Formula & Symmetry & System & Functional & Remark & Result \\
\hline
Mg$_{2}$N$_{3}$Ta & C2/m & native magnesium interstitial (Mg$_{i}$), in the growth that favours it most & r2SCAN with HSE06 band edges & further charges may be stable & defect formation energy ΔH$_{D}$,q (q = +2, E$_{F}$ = E$_{V}$) 0.85 eV; defect formation energy ΔH$_{D}$,q (q = +1, E$_{F}$ = E$_{V}$) 2.97 eV; defect formation energy ΔH$_{D}$,q (q = 0, E$_{F}$ = E$_{V}$) 5.10 eV \\
Ba$_{2}$HN & R$\bar{3}$m & hydrogen-site vacancy (VH), in the growth that favours it most & r2SCAN with HSE06 band edges & - & defect formation energy ΔH$_{D}$,q (q = +1, E$_{F}$ = E$_{V}$) -1.19 eV; defect formation energy ΔH$_{D}$,q (q = 0, E$_{F}$ = E$_{V}$) 0.79 eV \\
rock-salt CdS & - & cadmium-site vacancy (VCd), in the growth that favours it most & r2SCAN with HSE06 band edges & further charges may be stable & defect formation energy ΔH$_{D}$,q (q = +4, E$_{F}$ = E$_{V}$) -0.35 eV; defect formation energy ΔH$_{D}$,q (q = +2, E$_{F}$ = E$_{V}$) 0.23 eV; defect formation energy ΔH$_{D}$,q (q = +1, E$_{F}$ = E$_{V}$) 1.23 eV; defect formation energy ΔH$_{D}$,q (q = 0, E$_{F}$ = E$_{V}$) 1.72 eV; defect formation energy ΔH$_{D}$,q (q = -2, E$_{F}$ = E$_{V}$) 2.73 eV \\
Cu$_{2}$GeSTe$_{3}$Zn & Cm & copper-site vacancy (VCu), in the growth that favours it most & r2SCAN+rVV10 with HSE06 band edges & - & defect formation energy ΔH$_{D}$,q (q = 0, E$_{F}$ = E$_{V}$) 0.29 eV; defect formation energy ΔH$_{D}$,q (q = -1, E$_{F}$ = E$_{V}$) 0.33 eV \\
ordered InAs$_{0.875}$P$_{0.125}$ & F$\bar{4}$3m & oxygen replacing arsenic (OAs), site 4a at 0 0 0, in the growth that favours it most & r2SCAN+rVV10 with HSE06 band edges & further charges may be stable & defect formation energy ΔH$_{D}$,q (q = +1, E$_{F}$ = E$_{V}$) 1.15 eV; defect formation energy ΔH$_{D}$,q (q = 0, E$_{F}$ = E$_{V}$) 1.68 eV \\
stannite-type CuInS$_{4}$Zn$_{2}$ & - & manganese replacing zinc (MnZn), in the growth that favours it most & r2SCAN with HSE06 band edges & - & defect formation energy ΔH$_{D}$,q (q = -1, E$_{F}$ = E$_{V}$) 2.92 eV \\
GaPoBr & P21/c & Br on Po's site, in the growth that favours it most & r2SCAN+rVV10 with HSE06 band edges & - & defect formation energy ΔH$_{D}$,q (q = +1, E$_{F}$ = E$_{V}$) -0.22 eV; defect formation energy ΔH$_{D}$,q (q = -1, E$_{F}$ = E$_{V}$) 2.80 eV \\
CdCu$_{2}$S$_{2}$Se$_{2}$Sn & C2 & indium replacing cadmium (InCd), in the growth that favours it most & r2SCAN with HSE06 band edges & - & defect formation energy ΔH$_{D}$,q (q = +1, E$_{F}$ = E$_{V}$) -0.33 eV; defect formation energy ΔH$_{D}$,q (q = 0, E$_{F}$ = E$_{V}$) 0.52 eV \\
CaO & - & fluorine replacing oxygen (FO), in the growth that favours it most & r2SCAN with HSE06 band edges & further charges may be stable & defect formation energy ΔH$_{D}$,q (q = +1, E$_{F}$ = E$_{V}$) -3.79 eV; defect formation energy ΔH$_{D}$,q (q = 0, E$_{F}$ = E$_{V}$) 1.49 eV \\
Ba$_{2}$BiMgSb & Cmc2$_{1}$ & potassium replacing barium (KBa), site 4a at 0 0.2 0.32, in the growth that favours it most & r2SCAN+rVV10 with HSE06 band edges & - & defect formation energy ΔH$_{D}$,q (q = 0, E$_{F}$ = E$_{V}$) 1.07 eV; defect formation energy ΔH$_{D}$,q (q = -1, E$_{F}$ = E$_{V}$) 1.09 eV \\
AgAl$_{2}$CuSe$_{4}$ & I$\bar{4}$2m & fluorine replacing selenium (FSe), in the growth that favours it most & r2SCAN with HSE06 band edges & - & defect formation energy ΔH$_{D}$,q (q = +1, E$_{F}$ = E$_{V}$) 1.17 eV; defect formation energy ΔH$_{D}$,q (q = 0, E$_{F}$ = E$_{V}$) 2.68 eV; defect formation energy ΔH$_{D}$,q (q = -1, E$_{F}$ = E$_{V}$) 3.32 eV \\
TaVO5 & P21/c & Ta vacancy, site 4e at 0.44 0.75 0.8, in the growth that favours it most & r2SCAN with HSE06 band edges & further charges may be stable & defect formation energy ΔH$_{D}$,q (q = -4, E$_{F}$ = E$_{V}$) 16.65 eV; defect formation energy ΔH$_{D}$,q (q = -5, E$_{F}$ = E$_{V}$) 18.59 eV \\
ordered Hf$_{0.5}$Zr$_{0.5}$O$_{2}$ & P$\bar{1}$ & native oxygen interstitial (O$_{i}$), in the growth that favours it most & r2SCAN with HSE06 band edges & - & defect formation energy ΔH$_{D}$,q (q = +2, E$_{F}$ = E$_{V}$) 1.03 eV; defect formation energy ΔH$_{D}$,q (q = +1, E$_{F}$ = E$_{V}$) 1.74 eV; defect formation energy ΔH$_{D}$,q (q = 0, E$_{F}$ = E$_{V}$) 2.74 eV; defect formation energy ΔH$_{D}$,q (q = -1, E$_{F}$ = E$_{V}$) 5.38 eV; defect formation energy ΔH$_{D}$,q (q = -2, E$_{F}$ = E$_{V}$) 7.44 eV \\
MoO$_{3}$-II & - & sulfur replacing oxygen (SO), site 2e at 0.6 0.25 0.18, in equilibrium with the phases into which the crystal would decompose & r2SCAN+rVV10 with HSE06 band edges & - & defect formation energy ΔH$_{D}$,q (q = +4, E$_{F}$ = E$_{V}$) -3.22 eV; defect formation energy ΔH$_{D}$,q (q = +3, E$_{F}$ = E$_{V}$) -1.75 eV; defect formation energy ΔH$_{D}$,q (q = +1, E$_{F}$ = E$_{V}$) 3.47 eV; defect formation energy ΔH$_{D}$,q (q = 0, E$_{F}$ = E$_{V}$) 5.83 eV; defect formation energy ΔH$_{D}$,q (q = -1, E$_{F}$ = E$_{V}$) 8.57 eV \\
alpha-GaO$_{4}$P & - & oxygen-site vacancy (VO), site 6c at 0.09 0.68 0.27, in the growth that favours it most & r2SCAN with HSE06 band edges & further charges may be stable & defect formation energy ΔH$_{D}$,q (q = +2, E$_{F}$ = E$_{V}$) -4.10 eV; defect formation energy ΔH$_{D}$,q (q = 0, E$_{F}$ = E$_{V}$) 0.94 eV \\
chalcopyrite GeMgSb$_{2}$ & - & antimony-on-germanium antisite (SbGe), in the growth that favours it most & r2SCAN+rVV10 with HSE06 band edges & - & defect formation energy ΔH$_{D}$,q (q = +1, E$_{F}$ = E$_{V}$) 0.10 eV; defect formation energy ΔH$_{D}$,q (q = 0, E$_{F}$ = E$_{V}$) 0.88 eV; defect formation energy ΔH$_{D}$,q (q = -1, E$_{F}$ = E$_{V}$) 1.71 eV \\